La(H2PO2)3 (P-1)
functional: r2SCAN
shear modulus: 14.2 GPa
Young's modulus of elasticity: 36.9 GPa
Poisson's coefficient ν: 0.30
mass density: 2.84 g/cm³
K: 29.3 GPa
A^U: 1.2

PtRh3 (Cmmm)
functional: HSE06
mean density of states in a window of roughly ±0.2 eV centred on E_F: 0.912 states/eV per atom
average v_F: 6.172 10⁵ m/s

C2H2ClN3 (Pca21)
functional: r²SCAN+rVV10
n(Cl 3p) per atom summed over filled states: 5.0
occupied Cl 3p band centre relative to the VBM: -2.70 eV

NaGa2I3 (I4/mmm)
functional: HSE06
calculated bandgap: 2.19 eV

Ti2NbV2B6 (Cmmm)
functional: r2SCAN
Ti 3d contribution to N(E_F) in states per eV per Ti atom: 0.42
Nb 4d contribution to N(E_F) in states per eV per Nb atom: 0.24
V 3d contribution to N(E_F) in states per eV per V atom: 0.65
B 2p contribution to N(E_F) in states per eV per B atom: 0.039

CaHfZr2N4 (Imma)
functional: r2SCAN
Ca 3d contribution to N(E_F) in states per eV per Ca atom: 0.12
Hf 5d contribution to N(E_F) in states per eV per Hf atom: 0.31
Zr 4d contribution to N(E_F) in states per eV per Zr atom: 0.47
N 2p contribution to N(E_F) in states per eV per N atom: 0.084

ScZrMnAl3 (R3m)
functional: r2SCAN
net magnetic moment μ: 0.00 Bohr magnetons per atom

In3C2 (Pmma)
functional: r2SCAN
net magnetic moment μ: 0.00 Bohr magnetons per atom

MoNi5 (P-1)
functional: LDA (VWN)
mean density of states in a window of roughly ±0.4 eV centred on E_F: 1.031 states/eV per atom

La2Mg3In4 (Cmce)
functional: r2SCAN
V/N: 26.5 A^3/atom

BaGa4Zn3 (P4/mmm)
functional: AM05
mean density of states in a window of roughly ±0.2 eV centred on E_F: 0.401 states/eV per atom

Zr3TiO8 (P-43m), +1.6% biaxial strain in the (001) plane
functional: PBEsol
ε(0): 32.2